Calculated properties

FeIr3Rh in Cm
functional: r2SCAN
remark: not the ground state
average distance from Ir to its 12 nearest neighbors: 2.692 Å
average distance from Rh to its 12 nearest neighbors: 2.694 Å